Formula	Symmetry	Case	Method	Remark	Magnetic moment per atom [μ_B/atom]	experiment
CuCo$_5$	Cmmm, orthorhombic	-	MVS	-	1.6	-
Eu$_3$Ga$_5$	Cmcm, orthorhombic	-	r²SCAN	-	0.0	-
Pd3Pt5Se8	P2/m	-	HSE	-	0.0	-
MnNiRhPt	Pmmm, orthorhombic	-	r²SCAN	-	0.3	-
UN	Fm-3m	-	MS-B86bl	-	0.6	-
La$_2$Ag$_8$Sn$_2$O$_{11}$	P1, triclinic	-	r2SCAN+rVV10	-	0.0	-
MnO$_2$	Pnnm, orthorhombic	under 4.5 GPa	WC	-	1.0	-
V$_3$Rh$_3$Co$_2$	Immm, orthorhombic	under 12 GPa	r²SCAN	-	0.2	-
Ca$_2$Ni$_2$In	Cmmm, orthorhombic	-	r²SCAN	-	0.0	-
TiRh18Zn10B8	P4/mbm	-	r²SCAN	-	0.0	-
Zr$_3$Co$_2$Al$_5$	P4/mbm, tetragonal	-	r²SCAN	-	0.0	-
4H hexagonal perovskite BaRhO$_3$	-	-	r²SCAN	-	0.2	-
LiAc$_3$Co$_2$O$_9$	P$\bar{3}$m1, trigonal	-	r2SCAN+U	-	0.0	-
Pu$_3$TeBr$_7$	P3m1, trigonal	-	r2SCAN+rVV10	-	1.4	-
MnNiSb$_6$	C2/m, monoclinic	-	r²SCAN	-	0.0	-
BiCrO$_3$	Pnma, orthorhombic	-	r2SCAN+U	-	0.0	BiCrO3 (C2/c): saturation moment per atom 0.01 μB (in a saturating field, approximate weak net moment of antiferromagnet, below 120 K)
LiFe$_4$GaO$_8$	F$\bar{4}$3m, cubic	-	r2SCAN+U	-	0.0	Li0.5Fe2Ga0.5O4 (alloy): saturation moment per atom 0.471 μB (78 K, quenched from 1200 °C)
Cs2KCrCl6	Fm-3m	-	r2SCAN+U+rVV10	-	0.0	-
Pd6CuAu	P4/mmm	-	r²SCAN	-	0.1	-
K$_2$NiCl$_4$(100)	I4/mmm, tetragonal	11.8 Å thin film	HSE	doubtful: the cells may be in different spin or electronic states, so their differences needn't come from the stated change	0.2	-
CeAsO$_4$	I4$_1$/amd, tetragonal	-	r2SCAN+U	-	0.0	-
Ba$_5$Ir$_2$O$_{10}$	C222$_1$, orthorhombic	-	r²SCAN	-	0.0	-
Na$_2$InAlTe$_4$	I$\bar{4}$2m, tetragonal	-	HSEsol	-	0.0	-
MoPt$_3$Si$_4$	Pnma, orthorhombic	-	r²SCAN	-	0.0	-